{"formula": "orthorhombic Ca3Ti2O7(100) on top of orthorhombic HfGeTe4(010)", "xc": "r²SCAN+rVV10 with HSE06 band edges", "valence-band offset (Ca3Ti2O7 minus HfGeTe4) [eV]": -1.61, "conduction-band offset (Ca3Ti2O7 minus HfGeTe4) [eV]": 1.77}
{"formula": "TiO2(110) (P42/mnm) on top of orthorhombic PtO2(100), coincidence cell 2", "xc": "r²SCAN+rVV10 with HSE06 band edges", "valence-band offset (TiO2 minus PtO2) [eV]": -0.792, "conduction-band offset (TiO2 minus PtO2) [eV]": 0.469}
{"formula": "orthorhombic Si2N2O(100) on top of orthorhombic Zn2PN3(100), coincidence cell 2", "xc": "r²SCAN+rVV10 with HSE06 band edges", "valence-band offset (Si2N2O minus Zn2PN3) [eV]": -1.22, "conduction-band offset (Si2N2O minus Zn2PN3) [eV]": 1.22}
{"formula": "Fm-3m LiBr(100) on Cmc21 Rb2S3(110)", "xc": "r²SCAN+rVV10 with HSE06 band edges", "valence-band offset (LiBr minus Rb2S3) [eV]": -2.16, "conduction-band offset (LiBr minus Rb2S3) [eV]": 1.58}
{"formula": "hexagonal AgAlO2(10-10) on top of cubic Ge(110)", "xc": "r²SCAN+rVV10 with HSE06 band edges", "valence-band offset (AgAlO2 minus Ge) [eV]": -2.19, "conduction-band offset (AgAlO2 minus Ge) [eV]": 0.0126}
{"formula": "Pa-3 RuSe2(100) on P63mc InN(11-20)", "xc": "r²SCAN+rVV10 with HSE06 band edges", "valence-band offset (RuSe2 minus InN) [eV]": 0.306, "conduction-band offset (RuSe2 minus InN) [eV]": 0.848}
{"formula": "I4/mmm Ba2PbO4(001) on F-43m InAs(100)", "xc": "r²SCAN+rVV10 with HSE06 band edges", "valence-band offset (Ba2PbO4 minus InAs) [eV]": -2.25, "conduction-band offset (Ba2PbO4 minus InAs) [eV]": -0.13}
{"formula": "orthorhombic Sr3GeO(100) on top of cubic CdS(110)", "xc": "r²SCAN+rVV10 with HSE06 band edges", "valence-band offset (Sr3GeO minus CdS) [eV]": 1.97, "conduction-band offset (Sr3GeO minus CdS) [eV]": 0.51}